Formula, Symmetry, Theory, Remark, Ratio of bulk modulus to shear modulus, vl [km/s], Transverse elastic wave velocity vt [km/s], Mean sound speed [km/s], Debye temperature (ΘD) [K], Theoretical minimum κL [W/m-K]
Ti4AgIn5, P4/mmm, DFT (r2SCAN), "metallic, and in good metals electrons carry most of the heat", 1.77, 4.58, 2.60, 2.89, 321, 0.76
Sr11Cd6Sb12, C2/m, r2SCAN+rVV10, -, 1.46, 3.68, 2.20, 2.44, 228, 0.44
La6CrSn2S14, P1, DFT (r2SCAN), -, 2.10, 4.53, 2.44, 2.73, 280, 0.62
TiMnGa4, P4/mmm, DFT (r2SCAN), "metallic, and in good metals electrons carry most of the heat", 1.56, 5.24, 3.08, 3.42, 393, 0.95
LaMoGe3, P6_3/mmc, DFT (r2SCAN), "metallic, and in good metals electrons carry most of the heat", 1.54, 5.36, 3.16, 3.50, 385, 0.89
nickel(III) sulfate, R-3, r2SCAN+U, -, 1.12, 5.28, 3.37, 3.71, 479, 1.3
FeAl(BO3)2, R-3, r2SCAN+U, -, 1.70, 9.79, 5.63, 6.25, 913, 2.8
Cd4TeSe3, P-43m, r2SCAN+rVV10, -, 3.61, 3.50, 1.58, 1.78, 171, 0.38
Ca3AgGa3Ge2, P-62m, DFT (r2SCAN), "metallic, and in good metals electrons carry most of the heat", 1.40, 4.78, 2.89, 3.20, 345, 0.77
SrAu6Ga4, P-6m2, DFT (r2SCAN), "metallic, and in good metals electrons carry most of the heat", 4.69, 3.25, 1.32, 1.50, 168, 0.46
Ti5FeIr4, P4/mmm, DFT (r2SCAN), "metallic, and in good metals electrons carry most of the heat", 2.42, 5.20, 2.68, 3.01, 367, 0.99
LaIr2Ga9, P6/mmm, DFT (r2SCAN), "metallic, and in good metals electrons carry most of the heat", 3.39, 3.98, 1.83, 2.06, 232, 0.61